[r2SCAN] Pd₃Se₄ (Fd-3m, cubic): cell volume V (56 atoms) = 1173 Å³, volume per atom = 20.95 Å³
[PET-MAD-S 1.6 (machine-learned potential)] ZrWMo2N4 (P2/m): conventional cell volume (8 atoms) = 84.60 Å³, volume per atom = 10.57 Å³
[GFN1-xTB (tight binding)] Ag (silver) (Fm-3m, cubic): volume of the conventional unit cell (4 atoms) = 75.71 Å³
[r2SCAN] Ti2VRh (P4/mmm): cell volume V (Z = 1) = 58.93 Å³, volume per atom = 14.73 Å³
[PBEsol] HfTeHF (Pmmm): volume of the conventional unit cell (4 atoms) = 87.03 Å³
[PET-OMat-S (machine-learned potential)] ScAuSe2 (R-3m): unit cell volume (hexagonal axes) = 266.4 Å³, number of formula units Z = 3, volume per atom = 22.20 Å³
[LDA] Ti₃Nb₃Pb₂ (R32, rhombohedral): cell volume (hexagonal axes) = 425.3 Å³, number of atoms in the cell = 24
[rev-vdW-DF2] BiTe₄ (R-3m, rhombohedral): unit-cell volume (hexagonal axes) = 498.0 Å³, number of formula units Z = 3, volume per atom = 33.20 Å³
[vdW-DF3-opt1] Zr₂TeSe (Imma, orthorhombic): unit cell volume = 367.1 Å³, number of atoms in the cell = 16
[PBE] ScAlN₂ (P-4m2, tetragonal): volume of the unit cell = 50.31 Å³, number of formula units Z = 1
[SevenNet-l3i5 (machine-learned potential)] ZrRhAg2 (I4/mmm): conventional cell volume (Z = 2) = 142.5 Å³
[r2SCAN] Nb₂V₃N₅ (P-6m2, hexagonal): cell volume V = 95.16 Å³, number of formula units Z = 1
[PBEsol] Zr₃TiO₈ (P-43m, cubic): unit cell volume = 129.3 Å³, number of formula units Z = 1, volume per atom = 10.77 Å³
[r2SCAN] Nb3Ni20B6 (Fm-3m): unit-cell volume = 1158 Å³, number of atoms in the cell = 116, volume per atom = 9.980 Å³
[PBEsol] Y₂GaTe (R-3m, rhombohedral): unit-cell volume (hexagonal axes) = 316.9 Å³, number of atoms in the cell = 12, volume per atom = 26.40 Å³
[r2SCAN] NaTl2InF6 (Fm-3m): unit-cell volume = 646.8 Å³, number of formula units Z = 4
[MACE-MPA-0 (machine-learned potential)] Ti₄Ru₂Fe₄Ir₂Zn₃Ga (Fmm2, orthorhombic): unit cell volume = 871.2 Å³, number of atoms in the cell = 64
[SevenNet-0 (machine-learned potential)] Sr₂Ti₂SnO₈ (C2/m, monoclinic): volume of the unit cell = 372.0 Å³, number of formula units Z = 2
[PBEsol] AgCuAl2 (I-4m2): conventional cell volume = 117.8 Å³, number of formula units Z = 2
[r2SCAN-L] YTiIrZn (F-43m, cubic): unit cell volume (Z = 4) = 289.8 Å³
[PBEsol] Sc₄Hf₃ZrIr₄Co₄ (P-43m, cubic): volume of the unit cell (16 atoms) = 253.8 Å³
[r2SCAN] TiCr₂NbO₈ (Cmmm, orthorhombic): volume of the conventional unit cell (24 atoms) = 248.7 Å³, volume per atom = 10.36 Å³
[r2SCAN] NiNb (Pm-3m, cubic): unit cell volume = 28.69 Å³, number of atoms in the cell = 2
[MS-B86bl] AlBNAs (Pmm2, orthorhombic): unit-cell volume (Z = 1) = 49.15 Å³
[HSE06] SrCuBr₄ (I4/mcm, tetragonal): volume of the conventional unit cell = 721.9 Å³, number of atoms in the cell = 24
[r2SCAN] Ni₄Zn₃Si (Im-3m, cubic): volume of the unit cell = 181.6 Å³, number of formula units Z = 2
[PBE+U] Mg4MnNi3O8 (R-3m): unit-cell volume (hexagonal axes) = 466.1 Å³, number of atoms in the cell = 48
[optB86b-vdW] ScMn₂ Laves phase: conventional cell volume (12 atoms) = 163.3 Å³, volume per atom = 13.61 Å³
[HSE06] Li₂AlMoO₄ (R-3m, rhombohedral): unit cell volume (hexagonal axes) = 200.9 Å³, number of atoms in the cell = 24
[PBEsol] MoFeB₂ (Pmc2₁, orthorhombic): cell volume (8 atoms) = 72.95 Å³, volume per atom = 9.119 Å³
[r2SCAN+rVV10] NaSnN (R3m): volume of the unit cell (hexagonal axes, 9 atoms) = 155.7 Å³, volume per atom = 17.30 Å³
[LDA] Cs₂IBr (P4/mmm, tetragonal): unit cell volume (4 atoms) = 191.6 Å³